Calculations on RuMgO4 in P2/c, No. 13 with r²SCAN yield a percentage lattice strain Δa/a at 1% volume dilatation of 0.45, a percentage b-axis strain at 1% volumetric strain of 0.32 and a percentage lattice strain Δc/c at 1% volume dilatation of 0.24.

With r²SCAN, we obtain for AlCuY in P-62m, No. 189 a percentage lattice strain Δa/a at 1% volume dilatation of 0.34 and a percentage lattice strain Δc/c at 1% volume dilatation of 0.32.